Formula	Space group	Method	Result
orthorhombic AuAc	Cmcm	PBEsol	Allen–Dynes logarithmic average frequency 7.1 meV; λep⟨(ħω)²⟩ 23 meV²
hexagonal ScYB4	P6/mmm	PBEsol	Allen–Dynes logarithmic average frequency 45.4 meV; London magnetic penetration depth of the defect-free crystal 43 nm; intrinsic coherence length ξ0 2779 nm; λep⟨(ħω)²⟩ 1056 meV²